Hf3Tc2Tl in P4/mmm, #123; r2SCAN; unit cell volume: 113.6 Å³; number of atoms in the cell: 6; volume per atom: 18.93 Å³
SiC in P-6m2; r2SCAN+rVV10; unit cell volume: 55.85 Å³; number of formula units Z: 2
As2GaSc in R3m, #160; PET-OMAD-S+D3(BJ) (machine-learned potential); cell volume V (hexagonal axes, 12 atoms): 292.4 Å³
tetradymite-type Sb2SeTe2 in R-3m; LDA; unit cell volume (hexagonal axes): 442.5 Å³; number of atoms in the cell: 15
Ge2Ni2PdPt in P21/m, #11; PBEsol; unit cell volume (Z = 2): 160.2 Å³
Cs2La2OSe3 in P3m1, #156; r2SCAN; unit cell volume (Z = 1): 252.7 Å³
Ga4NSb3 in P-4m2; PBEsol; unit cell volume: 186.7 Å³; number of atoms in the cell: 8
CuIn5Yb in P4/mmm, #123; MACE-MPA-0 (machine-learned potential); unit cell volume (7 atoms): 167.5 Å³
ordered Sc0.5Ga0.25Al0.25N in I-4, #82; r2SCAN; volume of the unit cell: 201.3 Å³; number of atoms in the cell: 16
GeHg2P4Sn in I-4, #82; N12; unit cell volume: 374.6 Å³; number of formula units Z: 2
AgCa4Zn in I422, #97; r2SCAN+rVV10; unit cell volume: 367.1 Å³; number of atoms in the cell: 12; volume per atom: 30.59 Å³
CCdSc2Sn in P4/mmm, #123; MACE-MPA-0 (machine-learned potential); conventional cell volume: 92.42 Å³; number of formula units Z: 1